First-principles data

When HfCSi4N8 (Pm) is calculated with DFT (PBEsol), the cell volume V (Z = 1) is 150.2 Å³.
When Ni2Ge3S3 (R-3) is calculated with DFT (r2SCAN), the cell volume V (hexagonal axes) is 1638 Å³ and the number of atoms in the cell is 96.
We ran hybrid DFT (HSE06) on BaSr2AlO4F (I4/mcm) and found that its cell volume V (36 atoms) is 533.4 Å³.
When Ta2WCN2 (Cm) is calculated with DFT (r2SCAN), the cell volume V (Z = 2) is 128.3 Å³ and the volume per atom is 10.69 Å³.
We ran GAM on Al6ZrSn (Amm2) and found that its cell volume V is 276.3 Å³ and its number of formula units Z is 2.
When LaAlTeSe (Pm) is calculated with DFT (r2SCAN), the cell volume V is 330.5 Å³ and the number of atoms in the cell is 12.
We ran DFT (r2SCAN) on Au6Zn7 (R-3m) and found that its cell volume V (hexagonal axes) is 608.8 Å³ and its number of atoms in the cell is 39.
We ran MACE-MPA-0 (machine-learned potential) on Rb2NbBr6 (C2/m) and found that its cell volume V is 639.3 Å³ and its number of formula units Z is 2.
When VZr2Pt2S10 (P-3m1) is calculated with rev-vdW-DF2, the cell volume V is 296.5 Å³, the number of atoms in the cell is 15 and the volume per atom is 19.77 Å³.
We ran DFT (r2SCAN) on BaSi7P10 (P1) and found that its cell volume V is 371.5 Å³ and its number of formula units Z is 1.
When LiVTe2O9 (P-1) is calculated with r2SCAN+U, the cell volume V is 329.2 Å³, the number of formula units Z is 2 and the volume per atom is 12.66 Å³.
When L21 ScAu2In is calculated with PET-OMAD-S (machine-learned potential), the cell volume V (Z = 4) is 298.4 Å³.
When Cu2InAlO4 (C2/m) is calculated with SevenNet-l3i5+D3(BJ) (machine-learned potential), the cell volume V is 190.4 Å³ and the number of formula units Z is 2.
We ran DFT (LDA) on HfZrN2 (P6_3/mmc) and found that its cell volume V is 91.00 Å³ and its number of formula units Z is 2.
We ran DFT (r2SCAN) on Al2Si2O7 (C2/m) and found that its cell volume V is 215.2 Å³ and its number of atoms in the cell is 22.
We ran r2SCAN+U on Fe3O4 (P4_1) and found that its cell volume V (Z = 4) is 300.7 Å³.